DFT results

[r2SCAN+rVV10] SnTeS4 in P2/m: Pugh ratio (K/G) = 1.70, longitudinal sound velocity = 3.66 km/s, transverse elastic wave velocity vt = 2.10 km/s, vm = 2.33 km/s, Debye characteristic temperature = 241 K, minimum phonon thermal conductivity = 0.53 W m-1 K-1
[DFT (r2SCAN)] InZr2SiN5 in P63/mmc: formation enthalpy = -1.0 eV per atom
[r2SCAN+rVV10] 1L-Bi2Te2Se/1L-HfSeS: binding energy Eb = 13.45 meV/Å^2, interlayer distance d = 3.514 Å, interface dipole Δ = -0.071 eV
[DFT (r2SCAN)] SrMg2F6 in P-31m: specific isochoric heat capacity cv at T = 298 K = 0.750 J/g·K
[DFT (r2SCAN)] Ni7Pt4 in P-1: average volume of nickel atoms by Bader partitioning = 10.5 Å^3, average volume of platinum atoms by Bader partitioning = 16.3 Å^3
[r2SCAN+rVV10] (H3O)(HF)3F in P-1: hole effective mass along a direction 6° from [1−11] = 4.4 m0, hole effective mass along a direction 12° from [111] = 15 m0, hole effective mass along a direction 25° from [10−1] = 39 m0
[DFT (r2SCAN)] CaIr2O6 in P-31m: highest lattice vibrational frequency = 683 1/cm, mean vibrational frequency = 371 1/cm, equivalent Debye temperature for the first phonon frequency moment = 711 K, largest gap in the phonon spectrum = 70 1/cm, zero-point energy = 68.9 meV atom⁻¹, specific isochoric heat capacity cv at T = 298 K = 0.323 J/g·K
[r2SCAN + spin-orbit coupling] NiPd4Cu in P4/mmm: magnetic polarization J (spin only) = 0.27 T
[hybrid DFT (HSE06)] Fe10O11F9 in P1: computed minimum direct band gap = 1.03 eV
[r2SCAN+rVV10] P63/mmc AgCoO2(10-10) on I41/amd Mg2NF(001): work of separation per unit area = 0.886 J m-2, d_min (film–substrate) = 1.96 Å, interface dipole Δ = 0.870 eV
[DFT (r2SCAN)] TiNb2Ru4Al in R-3m, R-3m-type order, 50% pairs of dissimilar atoms: formation enthalpy = -0.6 eV per atom
[WC] CaTaNO2 in P4mm: average electron effective mass = 0.53 m0
[DFT (r2SCAN)] Ti5Al2Sn in I4/mcm: 5p-projected electron count per Sn site in the occupied bands = 3.2, normalized first moment of the occupied Sn 5p projected density of states about EF = -2.96 eV
[DFT (r2SCAN)] NaAg3HfS4 in P-43m, applied [001]–[110] shear of +3.38%: frequency of the lowest Γ-point optical mode (negative values denote imaginary frequencies) = 35.00 1/cm, mean electronic dielectric constant ε∞ = 4.639, directionally averaged long-wavelength refractive index = 2.154
[r2SCAN+rVV10] K2Ho2PaS6 in C2/m: mh at 4° to [100] = 28 m0, hole mass along the b-axis = 50 m0
[hybrid DFT (HSE06)] BaAcO2Br in I4mm: computed minimum direct band gap = 4.46 eV, computed electronic band gap Eg with SOC included = 4.20 eV, computed smallest direct gap including spin–orbit coupling (SOC) = 4.35 eV